CoAlSi (space group P21/m)
functional: MACE-MPA-0 (machine-learned potential)
volume of the conventional unit cell: 81.98 Å³
number of atoms in the cell: 6

Ba2UMnS4O2 (space group I4/mmm)
functional: SOGGA
volume of the conventional unit cell: 419.2 Å³
number of formula units Z: 2

ThOTe (space group P4/nmm)
functional: B3LYP
remark: it relaxed far from the starting structure
volume of the conventional unit cell (Z = 2): 233.1 Å³

Y35ScMo6O72 (space group P1)
functional: r2SCAN
volume of the conventional unit cell: 1530 Å³
number of formula units Z: 1
volume per atom: 13.42 Å³